With DFT-r2SCAN, we obtain for rhombohedral ordered AlP0.75As0.25 (R3m) (at 4 GPa) a (V − V0)/V0 of -4.121 %.